Cs$_4$AgCd$_3$F$_{12}$ (I4/mmm, no. 139) / r²SCAN / mean local plus induced spin moment per Ag atom 1 Bohr magnetons
CsBaCoF$_6$ (Imma, no. 74) / r2SCAN+U / mean local plus induced spin moment per Co atom 4 Bohr magnetons
Rb$_2$CuICl$_3$ (Aea2, no. 41) / r2SCAN+U+rVV10 / mean local plus induced spin moment per Cu atom 1 Bohr magnetons
SrNiCr$_2$O$_8$ (R$\bar{3}$, no. 148) / r2SCAN+U / mean local plus induced spin moment per Ni atom 2 Bohr magnetons
FrVMo$_2$O$_8$ (P$\bar{3}$m1, no. 164) / r2SCAN+U / mean local plus induced spin moment per V atom 2 Bohr magnetons
Mn(BF$_4$)$_2$ (Pnma, no. 62) / r2SCAN+U / mean local plus induced spin moment per Mn atom 5 Bohr magnetons
Pr$_3$ReO$_7$ (Cmcm, no. 63) / r²SCAN / mean local plus induced spin moment per Re atom 1.75 Bohr magnetons